DFT results

* Zr2Te2Se (No. 164): r2SCAN+rVV10 field gradient Vzz (Se) -2.45 ×10²¹ V/m², field gradient's asymmetry (Se) 0.00